- I2 P1 Y2 (R3̄m, #166): rev-vdW-DF2 unit cell volume (hexagonal axes, Z = 3) 452.9 Å³
- Nb1 Si6 Ta1 W1 (Fmm2, #42): r²SCAN+D3(BJ)-ATM unit-cell volume 504.7 Å³, number of formula units Z 4
- Pb3 Se4 (C2/m, #12): r2SCAN meta-GGA conventional cell volume 426.1 Å³, number of formula units Z 2
- PtPdIr6Si4 (Pm): r2SCAN meta-GGA unit cell volume 163.9 Å³, number of atoms in the cell 12